When Cu5Zn7In (Imm2) is calculated with DFT-r2SCAN, the 5p-projected electron count per In site in the occupied bands is 3.2 and the normalized first moment of the occupied In 5p projected density of states about EF is -3.67 eV.
We ran DFT-r2SCAN on Zn2Ti3O8 (P63mc) and found that its largest electronic linear electro-optic coefficient r^el is 1.04 pm/V.
When Mn3CrO6 (R-3) is calculated with r2SCAN+U, the saturation magnetisation μ_0M_s is 1.70 T.
We ran DFT-r2SCAN on Cs4NaNp3O12 (Immm) and found that its E above hull is 11 meV per atom, its E_coh is 5.22 eV/atom, its crystallographic density Dx is 6.92 g/cc and its formation energy E_f calculated with spin–orbit coupling (SOC) is -2.701 eV/atom.